Calculated properties

Gd3NbO7(100) deposited on La2Hf2O7(110)
functional: r2SCAN+rVV10
work of separation: 1.90 J/m²
shortest distance across: 2.13 Å
interface dipole: -0.98 eV

NiTe2(0001) deposited on Sc2S3(001)
functional: r2SCAN+rVV10
remark: this method failed a lab check: work of separation
work of separation: 0.42 J/m²

CaSe(100) deposited on tetragonal ZrO2(001)
functional: r2SCAN+rVV10
work of separation: 0.490 J/m²
shortest distance across: 2.54 Å
interface dipole: -0.373 eV

PbSe(100) deposited on SiS2(010)
functional: r2SCAN+rVV10
work of separation: 0.224 J/m²
shortest distance across: 3.43 Å
interface dipole: 0.119 eV

Rh(111) coating on Y2SiO5(−111)
functional: r2SCAN+rVV10
remark: this method failed a lab check: a work of adhesion's change between two substrates
work of separation: 1.30 J/m²
work of adhesion (at most twice the metal's surface energy): 1.30 J/m²
contact angle: 121 degrees

Cu3Au(111) coating on β-gallia-type Al2O3(100)
functional: r2SCAN+rVV10
remark: this method failed a lab check: a work of adhesion's change between two substrates
work of separation: 0.580 J/m²
work of adhesion (at most twice the metal's surface energy): 0.575 J/m²
contact angle: 130 degrees

SrGa4(112) deposited on TaNi3(010)
functional: r2SCAN+rVV10
work of separation: 3.50 J/m²
shortest distance across: 2.32 Å
contact potential: -0.91 eV

YGe3(010) deposited on tetragonal BaTiO3(100)
functional: r2SCAN+rVV10
remark: this method failed a lab check: work of separation
work of separation: 3.39 J/m²

C2/m MgMoO4(110) on P-4m2 AlGaAs2(100) [zincblende (110)]
functional: r2SCAN+rVV10
work of separation: 0.62 J/m²
shortest distance across: 1.81 Å
interface dipole: -1.64 eV

cubic TaN(100) deposited on NbSe3(10-1)
functional: r2SCAN+rVV10
work of separation: 1.17 J/m²
shortest distance across: 2.62 Å
contact potential: -1.71 eV

CsCuO(110) deposited on BaHCl(001), coincidence cell 2
functional: r2SCAN+rVV10
work of separation: 0.140 J/m²
shortest distance across: 3.47 Å
interface dipole: -0.383 eV

Ibam Ba2ZnAs2(010) on I4/mmm Ba2ZnN2(001)
functional: r2SCAN+rVV10
work of separation: 0.58 J/m²
shortest distance across: 2.73 Å
interface dipole: 1.11 eV

SrN2O6(100) deposited on Si(100)
functional: r2SCAN+rVV10
work of separation: 1.30 J/m²
shortest distance across: 1.59 Å
interface dipole: -0.34 eV

Ag(111) coating on V2O5(001)
functional: r2SCAN+rVV10
remark: this method failed a lab check: a work of adhesion's change between two substrates
work of separation: 0.83 J/m²
work of adhesion (at most twice the metal's surface energy): 0.83 J/m²
contact angle: 109 degrees

I-42d CuInS2(110) on F-43m AlP(110)
functional: r2SCAN+rVV10
work of separation: 1.87 J/m²
shortest distance across: 2.24 Å
interface dipole: -0.09 eV

NbTe2(20-1) deposited on Sr3SiO(100)
functional: r2SCAN+rVV10
remark: this method failed a lab check: work of separation
work of separation: 0.97 J/m²